tetragonal SrIn2S4 (strontium indium sulfide) (I422) was studied in EV93, where its hole conductivity effective mass (directional harmonic mean) equals 1.045 m_0.
monoclinic Lu2AlNbO7 (Cm) (+1.6% biaxial strain in the (001) plane) was studied in DFT-r2SCAN (remark: doubtful), where its hole conductivity effective mass (directional harmonic mean) equals 3.688 m_0.
Within vdW-DF2, monoclinic Mg3Zn2S3Se2 (Cm) (remark: doubtful) is found to have a hole conductivity effective mass (directional harmonic mean) of 0.518 m_0.
Within DFT-r2SCAN, Sr2Sb2O4BrCl (P-1) (2 + 2 superlattice) is found to have a hole conductivity effective mass (directional harmonic mean) of 1.202 m_0.
tetragonal SrGeP2 (I-42d) was studied in DFT (LDA), where its hole conductivity effective mass (directional harmonic mean) equals 0.303 m_0.
Hf2PtNiSi2 (R3m) was studied in DFT-HSE06, where its hole conductivity effective mass (directional harmonic mean) equals 0.552 m_0, its arithmetic mean of the Voigt and Reuss shear moduli equals 83.63 GPa, its Young's modulus (Voigt–Reuss–Hill average) equals 215.2 GPa, its C11 equals 281.1 GPa, its C12 equals 116.5 GPa and its C13 equals 105.2 GPa.
Within DFT (LDA), orthorhombic Cd2La3YO8 (Amm2) (remark: doubtful) is found to have a hole conductivity effective mass (directional harmonic mean) of 0.771 m_0.
Within r²SCAN+rVV10, trigonal Pb2Hg2Se3Te (P3m1) is found to have a hole conductivity effective mass (directional harmonic mean) of 0.523 m_0.